## FeCo2Pd [P4/mmm, tetragonal]
MACE-MPA-0 (machine-learned potential) results
C44: 118.4 GPa
Hill-averaged Poisson ratio: 0.294
vL (polycrystal): 5.582 km/s
aggregate shear-wave velocity VS: 3.012 km/s
elastic Debye temperature θD: 430.8 K

## α-quartz SiO2 [P3221], Al on Si's site next to B on Si's site
HSE06 results
net magnetic moment of the defect with charge -1: 1 μB
net magnetic moment of the defect with charge -2: 0 μB

## Hf3NbN [Pm-3m, cubic]
r²SCAN results
DOS at EF with SOC: 0.51 per eV per atom
E_coh (SOC): 6.62 eV atom⁻¹

## Hf5Fe4In [P4/mmm, tetragonal]
r²SCAN results
shear modulus of elasticity: 60.1 GPa
Young's modulus: 156 GPa
Poisson's ratio σ: 0.30
ρ: 12.2 g/cm3
bulk modulus: 132 GPa
elastic anisotropy index Aᵁ: 0.31

## ordered Ba0.2Sr0.8Te [I4/mmm, tetragonal], temperature: 300 K
r2SCAN+rVV10 results
frequency at 50% cumulative lattice thermal conductivity: 54 cm^-1
frequency at 90% cumulative lattice thermal conductivity: 88 cm^-1

## Li2MgTiSe4 [P2/m]
PBEsol results
frequency of the lowest Γ-point optical mode (negative values denote imaginary frequencies): -118.0 cm^-1

## zinc-blende cadmium(II) selenide
r2SCAN and r2SCAN+rVV10 results
largest component of the Pockels tensor: 4.65 pm/V
maximum n³r: 77.6 pm/V
maximum electro-optic figure of merit n³r/ε (ε along the field): 7.86 pm/V
refraction index: 2.556
experiment: CdSe (P63mc): refractive index = 2.42 (wavelength above 8 um)

## Na2NiPd2 [C2/m, monoclinic]
SOGGA results
net magnetization: 0.10 μB/atom

## ruthenium monosilicide (100) on Ga3PO7 (11-20)
r2SCAN+rVV10 results
shortest nearest-neighbor distance across the interface: 1.68 Å

## Ga6W7(PO4)6Te14 [P3, trigonal]
HSE06+D3 results
formation energy from the elements: -1.41 eV atom⁻¹

## BaZn3V2O8(OH)2 [R-3m, rhombohedral], F_O, Wyck. 18h, x/a = 0.16, y/b = 0.84, z/c = 0.56, allowed chemical potentials that minimize the defect's E_f
r2SCAN with HSE06 band edges results
remark: further charges may be stable; By its imaginary polar vibration the perfect crystal would distort at 0 K, and these numbers are for the undistorted form
formation energy in the +1 charge state with the Fermi level at the valence band maximum: -1.98 eV
formation energy in the 0 charge state with the Fermi level at the valence band maximum: 1.36 eV

## Lu2O2(O2) [C2/m, monoclinic]
r²SCAN results
ω_max(Γ) without LO-TO splitting: 914 cm^-1
position of the strongest Raman peak between 120 and 400 cm⁻¹: 385 cm^-1
scattering efficiency S of the strongest band at Raman shifts from 120 to 400 cm⁻¹: 135.9 10⁻⁹ per cm and steradian
integrated intensity of the strongest Raman peak between 120 and 400 cm⁻¹ relative to the whole spectrum: 14 %
total Raman scattering efficiency in the 120–400 cm⁻¹ range (excluding LO modes): 212.4 10⁻⁹ per cm and steradian

## CoPdP2O7 [C2]
r2SCAN+U results
largest sphere-integrated spin magnetic moment: 2.58 μB

## Ba4PdBi [C2/c, monoclinic]
r²SCAN results
Vzz(Pd): 7.08 ×10²¹ V/m²
palladium electric field gradient (EFG) asymmetry parameter: 0.73
magnitude of CQ(Pd): 113 MHz
highest Pd NQR frequency: 31.2 MHz
Vzz(Bi): -6.65 ×10²¹ V/m²
bismuth electric field gradient (EFG) asymmetry parameter: 0.78

## KFeMoO5 [Pnna]
r²SCAN results
ρ: 3.04 g/cm3
cohesive energy of the solid: 5.19 eV atom⁻¹

## LaAlO3/Na0.5Ag0.5TaO3 on LaAlO3(001)
a dielectric-dependent hybrid with spin–orbit coupling results
remark: this method failed a lab check: barrier for electrons
Ec(second layer) - Ec(first layer): -1.664 eV

## cubic Laves phase SrIr2
r²SCAN results
elastic stiffness C11: 232 GPa
elastic stiffness C12: 124 GPa
elastic stiffness C44: 65.4 GPa

## ZrIrAs [Imm2, orthorhombic]
r²SCAN results
calculated energy gap including spin-orbit interaction: 0.00 eV

## TlInAl2Po4 [P4/nbm, tetragonal]
HSE06 results
average volume per atom: 33.3 A^3/atom

## Co2P2SeS [P21]
r²SCAN results
remark: doubtful
orientationally averaged effective hole mass (harmonic average): 0.454 m_e

## Pd2Ag5Au5 [C2/m, monoclinic]
r²SCAN results
Vzz(Pd): 1.63 ×10²¹ V/m²
palladium electric field gradient (EFG) asymmetry parameter: 0.28
magnitude of CQ(Pd): 26.0 MHz
highest Pd NQR frequency: 7.68 MHz

## K3LaPu2Se6 [C2/m]
r2SCAN+rVV10 results
hull distance: 2 meV per atom
cohesive energy of the solid: 4.47 eV atom⁻¹
ρ: 5.50 g/cm3

## titanium(IV) telluride (TiTe2) [R-3m, rhombohedral]
PBEsol with spin–orbit coupling results
superconducting gap Δ: 0.073 meV
London length λL: 70 nm
coherence length ξ: 960 nm
renormalized Sommerfeld coefficient γ0(1 + λep): 5.2 mJ/(K² mol of formula units)
spin-summed Fermi-level DOS: 0.51 per eV per atom
plasma frequency ωp: 3.4 eV

## CdBe4S3Te2 [Imm2, orthorhombic]
LAK results
effective mass of electrons: 0.61 m_e